| crystal | symmetry | theory | remark | undoped Seebeck coefficient (c, 300 K) [μV/K] | undoped Seebeck coefficient (c, 600 K) [μV/K] | undoped Seebeck coefficient (c, 900 K) [μV/K] |
|---|---|---|---|---|---|---|
| BaSr3Ge2 | Pmc21 | r²SCAN + spin-orbit coupling | The undoped crystal's own electrons and holes change the coefficient by 10 μV/K or more up to 10¹⁸ per cm³ at 600 K and up to 10¹⁹ at 900 K, and the second set's often at heavier doping and lower temperature too. Those values, of which some even have their sign reversed, hang on the gap, and on giving electrons and holes the same relaxation time. r2SCAN usually makes a gap too narrow. HSE06 gives these bands a gap of 0.54 eV | -355 | -168 | -138 |